{"formula": "hexagonal Sn2Na", "sg": "P6/mmm, hexagonal", "xc": "isotropic Eliashberg theory in r²SCAN", "superconducting temperature by isotropic Eliashberg theory in r2SCAN [K]": 4.0}